Calculated properties

cubic Y6Pt13Ga4 (#229) was studied in DFT (r2SCAN), where its E_form equals -1.17 eV per atom.

orthorhombic Hf2Co2Sn (#65) was studied in DFT (r2SCAN), where its electric field gradient V_zz at Hf equals -15.7 ×10²¹ V/m², its η of the EFG at Hf equals 0.92, its absolute value of the nuclear quadrupole coupling constant of hafnium equals 1279 MHz, its highest zero-field quadrupole resonance frequency of the Hf nuclei equals 249 MHz, its electric field gradient V_zz at Co equals 7.70 ×10²¹ V/m² and its η of the EFG at Co equals 0.29.